r²SCAN with HSE06 band edges gives an Al-on-In substitution (AlIn) in InF3 [R-3c] a luminescence band width at 300 K for capture of an electron by the defect with charge +1 of 0.88 eV.

DFT (PBEsol) predicts that MnHfSb2 [P-3m1] has a volumetric mass density of 9.27 g/cm3, an energy above the lowest-energy combination of other phases of 132 meV/atom and a density of states at the Fermi energy of 0.67 per eV per atom.

DFT (r2SCAN) predicts that Sc4Sr [I4/mmm] has a maximum local spin magnetic moment μ_spin within a sphere of 0.63 Bohr magnetons.

r²SCAN+U shifted to the HSE06 gap gives Ni5FeO4(BO3)2 [Pmc21] a refractive index in the long-wavelength limit of 2.42, an optical dielectric constant of 5.84, a refractive index at 589 nm of 2.27, a birefringence in the long-wavelength limit of 0.436, a birefringence at 589 nm of 0.742 and a direct absorption edge (α = 1 μm⁻¹) of 1.40 eV.

DFT (r2SCAN) gives the PtSc2 (010) surface [Pnma] an E_ads of CO (r2SCAN) of -3.009 eV.

DFT (r2SCAN) gives the 121Sb Mössbauer spectrum of CsSbPoO6 [Imma] a δ(Sb) relative to InSb of 8.66 mm/s, an e²qQ for Sb of 2.78 mm/s, an EFG tensor eigenvalue V_zz for Sb of -6.35 ×10²¹ V/m² and an asymmetry parameter of the electric field gradient at Sb of 0.17.

HSE06+D3(BJ) gives TaHf2S2Se4 [Cm] a density of states within about 0.2 eV of the Fermi energy of 0.222 states/eV per atom.

DFT (r2SCAN) predicts that LaAgAu4 [F-43m] has an enthalpy of formation of -0.50 eV per atom.